Computed values

With r²SCAN+SOC, we obtain for Pt₂PdZnO₆ in Cmmm (remark: The undoped crystal's own electrons and holes change the coefficient by 10 μV/K or more up to 10¹⁹ per cm³ at 900 K, and the second set's often at heavier doping and lower temperature too. Those values hang on the gap, and on giving electrons and holes the same relaxation time. r2SCAN usually makes a gap too narrow. HSE06 gives these bands a gap of 2.18 eV) a thermoelectric power of the undoped crystal at 600 K of 380 uV/K and a thermoelectric power of the undoped crystal at 900 K of 245 uV/K.
With GAM, we obtain for CaCdCu4O6 in Pmm2 (remark: doubtful: it includes the strain energy of another functional's geometry) a formation energy per atom of -0.76 eV per atom.
Calculations on IrAlLi₄O₆ in C2 with HSE06 yield a calculated smallest direct gap of 1.17 eV.
With HSE06, we obtain for NiPbLi₄O₆ in C2 a calculated bandgap energy of 2.92 eV.
With r²SCAN+U, we obtain for MnMgGe₂O₆ in C2/c (T = 300 K) a median mean free path Λ of thermal energy carriers of 66 nm, a median heat-carrier speed of 3.4 km s⁻¹ and a median lifetime of the phonons responsible for heat conduction of 15 ps.
Calculations on CaTeO4 in P21/c with r²SCAN yield an elastic stiffness C46 of -38.3 GPa.
Calculations on V12WGe3 in Pmmm with r²SCAN yield a cell volume per atom of 13.5 Å³/atom.
With r²SCAN+SOC, we obtain for electrons in Pb5ZrTi4O15 in Cmm2 a S (600 K, doping 1e+18 cm⁻³) of -667 uV/K, a S (600 K, doping 1e+19 cm⁻³) of -468 uV/K, a S (600 K, doping 1e+20 cm⁻³) of -270 uV/K and a S (600 K, doping 1e+21 cm⁻³) of -75 uV/K.
Calculations on RuNdBa₂O₆ in Fm-3m with r²SCAN yield a 2p-projected electron count per O site in the occupied bands of 5.0 and an occupied O 2p band centre relative to the VBM of -2.46 eV.
With r²SCAN shifted to the HSE06 gap+SOC, we obtain for C₈H₂₆Br₆O₄S₄Te in P-1 a lowest photon energy with direct absorption coefficient α_dir ≥ 1 μm⁻¹ of 3.11 eV, a calculated absorption onset energy minus bandgap of 0.02 eV, a lowest photon energy with direct absorption coefficient α_dir ≥ 10 μm⁻¹ of 3.11 eV, a linear absorption coefficient (direct transitions, 589 nm) of 0.00 per μm and an ideal solar cell efficiency η (thickness L = 0.5 μm, direct absorption) of 3.3 %.
With r²SCAN+SOC, we obtain for NiCoBaAs₂ in I-4m2 a magnetocrystalline anisotropy K of 0.12 MJ/m³ and a magnetocrystalline energy of 0.077 meV per magnetic atom.
Calculations on VTiC in I4₁md with LDA (remark: doubtful: it includes the strain energy of another functional's geometry) yield a formation energy per atom of -0.57 eV per atom.
Calculations on GeSbSe₂I in C2/m with r²SCAN+rVV10 yield a NN Sb–Se separation of 2.65 Å, a NN Ge–Se separation of 2.76 Å and a NN Ge–I separation of 2.93 Å.
With r²SCAN, we obtain for Rh₅V in Cmmm an imaginary dielectric function ε_2 (interband only) at 0.5 eV of 172, an imaginary dielectric function ε_2 (interband only) at 0.75 eV of 127, an imaginary dielectric function ε_2 (interband only) at 1 eV of 95, an imaginary dielectric function ε_2 (interband only) at 1.25 eV of 85, an imaginary dielectric function ε_2 (interband only) at 1.5 eV of 70 and an imaginary dielectric function ε_2 (interband only) at 2 eV of 46.
Calculations on Ce2CoIn8 in P4/mmm with r²SCAN yield a DOS(E_F) of 0.51 per eV per atom.
Calculations on TiN(001) on top of WSi₂(001) with r²SCAN+rVV10 yield an ideal work of separation of 2.00 J/m2, a W_ad (capped at 2γ_metal) of 2.00 J/m2 and an equilibrium interfacial distance d_0 of 2.31 Å.
With r²SCAN+SOC, we obtain for holes in the valence band of PdLuAs in P-62m (remark: The undoped crystal's own electrons and holes change the coefficient by 10 μV/K or more up to 10²⁰ per cm³ at 300 K, up to 10²¹ at 600 K and up to 10²¹ at 900 K, and the second set's often at heavier doping and lower temperature too. Those values, of which some even have their sign reversed, hang on the overlap, and on giving electrons and holes the same relaxation time. r2SCAN can close a real gap. HSE06 gives these bands no gap) a S (300 K, doping 1e+18 cm⁻³) of -7 uV/K, a S (300 K, doping 1e+19 cm⁻³) of -7 uV/K, a S (300 K, doping 1e+20 cm⁻³) of -2 uV/K and a S (300 K, doping 1e+21 cm⁻³) of 29 uV/K.
Calculations on InCo₄BaO₇ in P1 with r²SCAN+U yield an elastic stiffness C44 of 35.1 GPa, an elastic stiffness C55 of 34.4 GPa, an elastic stiffness C66 of 40.9 GPa, an elastic stiffness C14 of -1.4 GPa, an elastic stiffness C15 of -0.4 GPa and an elastic stiffness C16 of 0.0 GPa.
Calculations on Tl6Si2O7 in P-3 with r²SCAN yield an electron effective mass m_n* (density of states) of 0.46 mₑ, an effective density of states in the conduction band at room temperature of 7.9e+18 per cm³, an energy offset of the second conduction band from the first of 0.39 eV, a hole eff. mass of 1.1 mₑ, a hole density-of-states effective mass of 2.0 mₑ and a 300 K effective density of valence-band states N_V of 6.8e+19 per cm³.
With r²SCAN, we obtain for SnPdPr in Pnma an imaginary dielectric function ε_2 (interband only) at 3 eV of 10 and an imaginary dielectric function ε_2 (interband only) at 5 eV of 7.4.
With r²SCAN, we obtain for CaMnFeC2 in I-4m2 a log-log slope of magnetic moment versus volume of -0.11 and a bulk modulus of 118 GPa.
With r²SCAN with HSE06's shift, we obtain for amorphous Al55Mg21Si18Ca6 oxide (remark: a learned potential made the glass) a calculated E_g (Tauc) of 5.644 eV and a refractive index (633 nm) of 1.640.
With r²SCAN+rVV10, we obtain for the (10-11) surface of In₂KSb₂ in R-3m a WF of 3.87 eV.
Calculations on ordered Ta₀.₈₁₂₅Nb₀.₁₈₇₅ in Amm2 with r²SCAN yield a plasma frequency ω_p of 8.05 eV, a Fermi-surface rms average of v_F of 5.94 ×10⁵ m/s, a bulk resistivity × electron mean free path of 4.72 ×10⁻¹⁶ Ω m², a minimum plasma energy ħω_p of 7.99 eV, a plasma frequency along the direction where it is highest of 8.15 eV and a figure of merit ρλ along the optimal transport axis of 4.60 ×10⁻¹⁶ Ω m².
With r²SCAN, we obtain for InIrMg₃ in P2₁/m a mean atoms-in-molecules (AIM) charge on Mg of 1.51 e, a mean atoms-in-molecules (AIM) charge on Ir of -3.83 e and a mean atoms-in-molecules (AIM) charge on In of -0.70 e.
With HSE06, we obtain for Na₂RbP in R3m (using the CsNa₂P cell parameters) a calculated minimum direct band gap of 0.378 eV.
Calculations on Ag₃Sb in Pmmn (biaxially strained by +2.25% in the (010) plane) with PET-OMat-S (machine-learned potential) yield an energy difference ΔE with respect to the unstrained lattice of 5.057 meV atom⁻¹ and an avg. in-plane stress (+ = tension) of 1.863 GPa.
With r²SCAN, we obtain for Pd₃Hf₂ in Cmcm a maximum ρλ over the transport axes of 23.8 ×10⁻¹⁶ Ω m².
With PBEsol, we obtain for ordered Mg₁.₇₅Zn₀.₂₅Ge in P-43m a bulk modulus B_0 of 54 GPa.
With r²SCAN, we obtain for a single niobium impurity atom in CrHfP in Pnma (remark: it replaces Hf; with a chemical potential of -1.66 eV for the replaced atom) a solution enthalpy referenced to the pure solute element of -0.97 eV.
With HSE06+SOC, we obtain for electrons in the conduction band of Zn₂BaSb₂ in Pnma a maximum power factor divided by relaxation time at 600 K with a Seebeck coefficient magnitude of at least 100 μV/K of 12 ×10¹⁰ W/(m K² s) and a maximum power factor divided by relaxation time at 900 K with a Seebeck coefficient magnitude of at least 100 μV/K of 23 ×10¹⁰ W/(m K² s).
Calculations on Fe₂Zr₄N in Fd-3m with r²SCAN yield a bulk modulus B_0 of 135 GPa.